Calculations on Na2SnO3 (C2/c) with r²SCAN shifted to the HSE06 gap yield an onset of direct absorption at 1 per μm of 4.56 eV, a computed onset above band gap of 0.17 eV, an onset of direct absorption at 10 per μm of 5.02 eV, a direct absorption at 589 nm of 0.00 per μm and an efficiency of an ideal solar cell 0.5 μm thick by direct absorption of 0.0 %.
Calculations on AlIrF6 (R-3) with r²SCAN shifted to the HSE06 gap + spin-orbit coupling yield an onset of direct absorption at 1 per μm of 4.34 eV, a computed onset above band gap of 0.11 eV, an onset of direct absorption at 10 per μm of 8.57 eV, a direct absorption at 589 nm of 0.00 per μm and an efficiency of an ideal solar cell 0.5 μm thick by direct absorption of 0.0 %.
Calculations on Mg2ZnO3 (P-3m1) with r²SCAN shifted to the HSE06 gap yield an onset of direct absorption at 1 per μm of 5.50 eV, a computed onset above band gap of 0.53 eV, an onset of direct absorption at 10 per μm of 6.01 eV, a direct absorption at 589 nm of 0.00 per μm and an efficiency of an ideal solar cell 0.5 μm thick by direct absorption of 0.0 %.
With r²SCAN shifted to the HSE06 gap, we obtain for Mg2AsN3 (Cmc2_1) an onset of direct absorption at 1 per μm of 4.27 eV, a computed onset above band gap of 0.17 eV, an onset of direct absorption at 10 per μm of 5.21 eV, a direct absorption at 589 nm of 0.00 per μm and an efficiency of an ideal solar cell 0.5 μm thick by direct absorption of 0.0 %.
Calculations on C19H16N2O2S (P-1) with r²SCAN+rVV10 shifted to the HSE06 gap yield an onset of direct absorption at 1 per μm of 2.89 eV, a computed onset above band gap of 0.03 eV, an onset of direct absorption at 10 per μm of 3.07 eV, a direct absorption at 589 nm of 0.00 per μm and an efficiency of an ideal solar cell 0.5 μm thick by direct absorption of 5.8 %.
With r²SCAN+rVV10 shifted to the HSE06 gap, we obtain for C12H11Cl2HgNOS (P-1) an onset of direct absorption at 1 per μm of 3.78 eV, a computed onset above band gap of 0.15 eV, an onset of direct absorption at 10 per μm of 3.94 eV, a direct absorption at 589 nm of 0.00 per μm and an efficiency of an ideal solar cell 0.5 μm thick by direct absorption of 0.4 %.
Calculations on C19H15N3 (P-1) with r²SCAN+rVV10 shifted to the HSE06 gap yield an onset of direct absorption at 1 per μm of 3.79 eV, a computed onset above band gap of 0.04 eV, an onset of direct absorption at 10 per μm of 3.83 eV, a direct absorption at 589 nm of 0.00 per μm and an efficiency of an ideal solar cell 0.5 μm thick by direct absorption of 0.3 %.
With r²SCAN shifted to the HSE06 gap, we obtain for PbCrO4 (P2_1/c) an onset of direct absorption at 1 per μm of 2.94 eV, a computed onset above band gap of 0.09 eV, an onset of direct absorption at 10 per μm of 3.43 eV, a direct absorption at 589 nm of 0.00 per μm and an efficiency of an ideal solar cell 0.5 μm thick by direct absorption of 5.1 %.